Computed values

Ga7AlAs8 (F-43m); r²SCAN; specific heat c at T = 300 K: 0.332 J/g·K